[DFT (PBEsol)] monoclinic Y3BiO3 (yttrium bismuth oxide) (space group C2/m), (31-2)-oriented surface: surface energy = 0.76 J/m²
[HSE06 hybrid DFT] monoclinic BaSb2Se4 (space group P21/c), point defect La_Ba, site 4e at 0.34 0.7 0.9 (remark: further charges may be stable): (0/+) donor level above the valence band = 1.63 eV, (0/+) donor level below the conduction band = 0.01 eV
[r2SCAN+D4] Sc6VTe7I7 (space group R32): formation energy per atom = -1.28 eV/atom
[r2SCAN+rVV10] Ba4Bi2O (space group I4/mmm): formation energy per atom = -1.73 eV/atom
[r2SCAN+rVV10] RbCuSe4 (space group P212121): elastic modulus c44 = 9.8 GPa, elastic modulus c55 = 11.6 GPa, elastic modulus c66 = 13.3 GPa
[HSE06 hybrid DFT] monoclinic Pb2Hg2AsP2Sb (space group C2): calculated band gap = 0.00 eV
[r2SCAN meta-GGA] orthorhombic CaSrSiS4 (space group Ama2): formation energy relative to the convex hull = 25 meV per atom, cohesive energy Ec = 4.68 eV/atom, crystallographic density Dx = 2.76 g/cc
[r2SCAN meta-GGA] thortveitite-type erbium pyrosilicate: highest phonon frequency ω_max = 1158 cm⁻¹, highest zone-centre LO frequency = 1158 cm⁻¹, phonon band centre = 448 cm⁻¹, Debye temperature θD from the average phonon frequency = 860 K, largest frequency gap in the phonon band structure = 161 cm⁻¹, zero-point energy correction = 83.4 meV per atom
[r2SCAN meta-GGA] hexagonal intermetallic TiAuZn (space group P-62m): absorption cross section per particle volume (C_abs/V) for a small sphere immersed in water, 400 to 700 nm = 16 μm²/μm³, absorption cross section per particle volume (C_abs/V) for a small sphere immersed in water, 700 to 1350 nm = 3.5 μm²/μm³
[r2SCAN with spin–orbit coupling] tetragonal intermetallic Ni2MnAl (space group I4/mmm): net spin magnetization = 1.18 T
[HSE03] tetragonal intermetallic Y3PtNi2 (space group P4/mmm): N(E) within ~0.2 eV of EF = 0.546 states/eV per atom
[r2SCAN+rVV10] monolayer SnO on Co(0001): unrelaxed work of separation W_sep = 1.551 J/m², vertical separation dz at the interface = 2.326 Å, WF of the contact = 5.008 eV, shift of the vacuum level caused by the 2D overlayer = -1.235 eV